DFT results

Task: estimate the r2SCAN+rVV10 result for Ca3SbP [Pmma].
Answer: energy above hull 57 meV/atom, cohesive energy 3.83 eV/atom, states at Fermi level 0.02 per eV per atom, unenhanced Sommerfeld coefficient 0.25 mJ/(mol K²), density 3.10 g/cm³ and formation energy with spin-orbit coupling -1.230 eV/atom

Task: estimate the r2SCAN result for FeCu5Y2Ba4O14 [Cmmm].
Answer: energy above hull 21 meV/atom, cohesive energy 5.23 eV/atom, states at Fermi level 0.14 per eV per atom, unenhanced Sommerfeld coefficient 8.6 mJ/(mol K²) and density 6.36 g/cm³